formula & symmetry & method & vibrational Helmholtz free energy at 50 K [meV per atom] & vibrational Helmholtz free energy at 100 K [meV per atom] & vibrational Helmholtz free energy at 200 K [meV per atom] & vibrational Helmholtz free energy at 298 K [meV per atom] & vibrational Helmholtz free energy at 600 K [meV per atom] & vibrational Helmholtz free energy at 1000 K [meV per atom] \\
\hline
Mg3N2 & R-3c & r2SCAN & 72 & 71 & 66 & 54 & -18 & -169 \\
MgTe & F-43m & r2SCAN+rVV10 & 29 & 23 & -1 & -35 & -182 & -437 \\
ZnNiFe4O8 & R3m & r2SCAN+U & 65 & 64 & 56 & 41 & -42 & -207 \\